Calculated properties

| Crystal | Space group | Theory | Result |
|---|---|---|---|
| ZrHf3O8 | Cmmm | GGA-PBE | unit cell volume (24 atoms) 309.8 Å³ |
| antiperovskite ZnCCo₃ | - | GGA-PBEsol | unit cell volume (Z = 1) 49.91 Å³; volume per atom 9.981 Å³ |
| wurtzite aluminum monophosphide | - | PET-OMAD-S (machine-learned potential) | unit cell volume (Z = 2) 81.92 Å³ |
| Cu₂HgSiSTe₂Se | Cm | WC | unit cell volume 390.6 Å³; number of atoms in the cell 16 |